| Compound | Symmetry | Method | Result |
|---|---|---|---|
| hexagonal Ni2P | - | MS-B86bl | cell volume V 97.48 Å³; number of formula units Z 3; volume per atom 10.83 Å³ |
| HAsO2 | Pca2_1, #29 | r2SCAN+D4 | unit cell volume (Z = 4) 217.3 Å³ |
| GaAl2Co2Si | Imma, #74 | GAM | conventional cell volume 313.1 Å³; number of atoms in the cell 24 |
| ordered Sc0.5In0.5N | P4/nmm, #129 | HSE | cell volume V (8 atoms) 95.63 Å³; volume per atom 11.95 Å³ |
| HfZnO3 | R3c, #161 | r²SCAN | conventional cell volume (hexagonal axes) 346.3 Å³; number of atoms in the cell 30 |
| Cu2Mg3Cl8 | C2/m | r2SCAN+rVV10 | unit-cell volume (Z = 2) 542.6 Å³ |
| CuCo2Ta3 | P4/mmm, #123 | BEEF-vdW | volume of the conventional unit cell 87.59 Å³; number of formula units Z 1 |
| SnWS4 | Pmmn, #59 | r2SCAN+D3(BJ) | unit-cell volume (Z = 2) 250.2 Å³; volume per atom 20.85 Å³ |
| CrBC | R-3m | rev-vdW-DF2 | unit cell volume (hexagonal axes) 138.4 Å³; number of formula units Z 6 |
| TiVHfO6 | P3m1, #156 | DFT-LDA | volume of the conventional unit cell (Z = 1) 83.05 Å³ |
| CsCNSe | Pnma | MACE-MPA-0 (machine-learned potential) | volume of the unit cell (Z = 4) 503.3 Å³; volume per atom 31.46 Å³ |
| SnAgSiAs3 | P1, #1 | r²SCAN | unit cell volume 298.4 Å³; number of atoms in the cell 12 |
| GaInBr4 | P2/c, #13 | r2SCAN+rVV10 | cell volume V 795.6 Å³; number of formula units Z 4 |
| Cu5BaAs3 | Cmcm, #63 | r²SCAN | unit-cell volume (36 atoms) 619.2 Å³; volume per atom 17.20 Å³ |
| cubic TiSrO3 | - | r2SCAN+rVV10 | cell volume 59.50 Å³; number of atoms in the cell 5 |
| Ru3CeC | Pm-3m, #221 | r²SCAN | conventional cell volume (Z = 1) 71.80 Å³ |